Computed values

compound  space group  system  theory  theoretical band gap [eV]
Np2PaNa3S6  C2/m  -  HSE06 hybrid DFT  0.00
TiSi2C3  P3m1  at 5 GPa  HSE06 hybrid DFT  1.62
CoGeTe3  R-3  -  HSE06 hybrid DFT  0.71
YLaH2I4  P-6m2  -  HSE06 hybrid DFT  3.59